DFT results

r2SCAN gives La1 O1 Se1 in Cmce, orthorhombic (temp. 300 K) a median free path ℓ of the phonons that carry heat of 8.1 nm, a median group velocity vg of the heat carriers of 2.5 km/s and a median relaxation time τ of the heat carriers of 3.7 ps.
r2SCAN+rVV10 predicts that S2 Se2 Sn3 in C2/m, monoclinic (temp. 600 K) has a median free path ℓ of the phonons that carry heat of 7.6 nm, a median group velocity vg of the heat carriers of 1.6 km/s and a median relaxation time τ of the heat carriers of 5.2 ps.
r2SCAN+U predicts that Co3 O12 P3 Sr1 in Imma, orthorhombic (temp. 600 K) has a median free path ℓ of the phonons that carry heat of 18 nm, a median group velocity vg of the heat carriers of 3.2 km/s and a median relaxation time τ of the heat carriers of 3.6 ps.
r2SCAN gives the calcium yttrium bismuth oxide Ca2YBiO6 in R3, rhombohedral (temp. 300 K) a median free path ℓ of the phonons that carry heat of 69 nm, a median group velocity vg of the heat carriers of 3.1 km/s and a median relaxation time τ of the heat carriers of 21 ps.
r2SCAN gives Mg2GeO4 in Fd-3m (at 300 K) a median free path ℓ of the phonons that carry heat of 120 nm, a median group velocity vg of the heat carriers of 4.7 km/s and a median relaxation time τ of the heat carriers of 21 ps.
r2SCAN gives the magnesium copper arsenide MgCuAs in P4/nmm, tetragonal (temp. 300 K) a median free path ℓ of the phonons that carry heat of 11 nm, a median group velocity vg of the heat carriers of 2.5 km/s and a median relaxation time τ of the heat carriers of 4.4 ps.
r2SCAN gives the europium ruthenium oxide Eu5Ru2O12 in C2/m, monoclinic (temp. 600 K) a median free path ℓ of the phonons that carry heat of 28 nm, a median group velocity vg of the heat carriers of 2.7 km/s and a median relaxation time τ of the heat carriers of 7.6 ps.
r2SCAN gives the copper niobium oxide CuNbO3 in P21/c, monoclinic (temp. 300 K) a median free path ℓ of the phonons that carry heat of 4.1 nm, a median group velocity vg of the heat carriers of 2.7 km/s and a median relaxation time τ of the heat carriers of 2.2 ps.
r2SCAN predicts that the beryllium cadmium tin phosphide BeCdSn2P4 in I-4, tetragonal (temp. 600 K) has a median free path ℓ of the phonons that carry heat of 160 nm, a median group velocity vg of the heat carriers of 2.5 km/s and a median relaxation time τ of the heat carriers of 54 ps.
r2SCAN predicts that the copper iron chromium sulfide CuFeCr4S8 in F-43m, cubic (temp. 300 K) has a median free path ℓ of the phonons that carry heat of 130 nm, a median group velocity vg of the heat carriers of 3.2 km/s and a median relaxation time τ of the heat carriers of 32 ps.
r2SCAN gives Eu1 F1 Sb1 Zn1 in P4/nmm, tetragonal (temp. 300 K) a median free path ℓ of the phonons that carry heat of 13 nm, a median group velocity vg of the heat carriers of 1.6 km/s and a median relaxation time τ of the heat carriers of 7.5 ps.
r2SCAN predicts that Ag1 Ir1 O6 Te1 in P-31c, trigonal (temp. 600 K) has a median free path ℓ of the phonons that carry heat of 12 nm, a median group velocity vg of the heat carriers of 2.3 km/s and a median relaxation time τ of the heat carriers of 5.5 ps.
r2SCAN predicts that the cerium silver germanide CeAgGe in P63mc, hexagonal (temp. 600 K) has a median free path ℓ of the phonons that carry heat of 15 nm, a median group velocity vg of the heat carriers of 2.1 km/s and a median relaxation time τ of the heat carriers of 5.6 ps.
r2SCAN+U gives B1 Mn1 O4 Pb1 in Pnma, orthorhombic (temp. 300 K) a median free path ℓ of the phonons that carry heat of 20 nm, a median group velocity vg of the heat carriers of 1.8 km/s and a median relaxation time τ of the heat carriers of 11 ps.
r2SCAN+U predicts that MnNb2O6 in Pbcn (at 300 K) has a median free path ℓ of the phonons that carry heat of 29 nm, a median group velocity vg of the heat carriers of 3.0 km/s and a median relaxation time τ of the heat carriers of 8.2 ps.
r2SCAN gives half-Heusler DyNiSb (temp. 300 K) a median free path ℓ of the phonons that carry heat of 31 nm, a median group velocity vg of the heat carriers of 2.4 km/s and a median relaxation time τ of the heat carriers of 14 ps.